Calculated properties

Compound  Space group  Functional  Result
Ga5CrHf  P4/mmm  r2SCAN meta-GGA  electric field gradient V_zz at Hf -1.41 ×10²¹ V/m²; EFG asymmetry parameter η at the Hf site 0.00; magnitude of C_Q(Hf) 115 MHz; highest ν_NQR(Hf) 24.6 MHz; electric field gradient V_zz at Cr -0.25 ×10²¹ V/m²; EFG asymmetry parameter η at the Cr site 0.00
Tl4SiS4  Cc  r2SCAN+rVV10  electric field gradient V_zz at Si -0.29 ×10²¹ V/m²; EFG asymmetry parameter η at the Si site 0.96
CaAuO2  C2/m  r2SCAN meta-GGA  electric field gradient V_zz at Ca 2.73 ×10²¹ V/m²; EFG asymmetry parameter η at the Ca site 0.72; magnitude of C_Q(Ca) 2.69 MHz; highest ν_NQR(Ca) 0.546 MHz
Zn2RhNb  Pmmn  r2SCAN meta-GGA  electric field gradient V_zz at Zn 3.37 ×10²¹ V/m²; EFG asymmetry parameter η at the Zn site 0.75; magnitude of C_Q(Zn) 9.93 MHz; highest ν_NQR(Zn) 2.74 MHz
CuZr6Se2  P-62m  r2SCAN meta-GGA  electric field gradient V_zz at Cu -2.85 ×10²¹ V/m²; EFG asymmetry parameter η at the Cu site 0.00; magnitude of C_Q(Cu) 15.2 MHz; highest ν_NQR(Cu) 7.58 MHz; electric field gradient V_zz at Se -2.21 ×10²¹ V/m²; EFG asymmetry parameter η at the Se site 0.00
GaZnMn2  I4/mmm  r2SCAN meta-GGA  electric field gradient V_zz at Mn 3.97 ×10²¹ V/m²; EFG asymmetry parameter η at the Mn site 0.00; magnitude of C_Q(Mn) 31.7 MHz; highest ν_NQR(Mn) 9.50 MHz; electric field gradient V_zz at Zn -2.98 ×10²¹ V/m²; EFG asymmetry parameter η at the Zn site 0.00
La2CoRhSi4  Amm2  r2SCAN meta-GGA  electric field gradient V_zz at Co -2.16 ×10²¹ V/m²; EFG asymmetry parameter η at the Co site 0.20; magnitude of C_Q(Co) 21.9 MHz; highest ν_NQR(Co) 4.68 MHz; electric field gradient V_zz at Rh -3.07 ×10²¹ V/m²; EFG asymmetry parameter η at the Rh site 0.07
IrRh5S8  F-43m  r2SCAN meta-GGA  electric field gradient V_zz at Ir 0.00 ×10²¹ V/m²
NpCoBa2O6  Fm-3m  r2SCAN+U  electric field gradient V_zz at Ba 0.37 ×10²¹ V/m²; EFG asymmetry parameter η at the Ba site 0.00; magnitude of C_Q(Ba) 2.09 MHz; highest ν_NQR(Ba) 1.04 MHz; electric field gradient V_zz at Co 9.87 ×10²¹ V/m²; EFG asymmetry parameter η at the Co site 0.00
Bi2InLa  P4/mmm  r2SCAN+rVV10  electric field gradient V_zz at La 1.34 ×10²¹ V/m²; EFG asymmetry parameter η at the La site 0.00; magnitude of C_Q(La) 6.66 MHz; highest ν_NQR(La) 1.43 MHz; electric field gradient V_zz at In -13.0 ×10²¹ V/m²; EFG asymmetry parameter η at the In site 0.00
Pd8Ti2As  Immm  r2SCAN meta-GGA  electric field gradient V_zz at Ti -2.74 ×10²¹ V/m²; EFG asymmetry parameter η at the Ti site 0.32; magnitude of C_Q(Ti) 16.3 MHz; highest ν_NQR(Ti) 3.46 MHz; electric field gradient V_zz at As 9.32 ×10²¹ V/m²; EFG asymmetry parameter η at the As site 0.72
benzene chromium tricarbonyl  P2_1/m  r2SCAN+rVV10  electric field gradient V_zz at Cr 3.43 ×10²¹ V/m²; EFG asymmetry parameter η at the Cr site 0.06; magnitude of C_Q(Cr) 12.4 MHz; highest ν_NQR(Cr) 6.22 MHz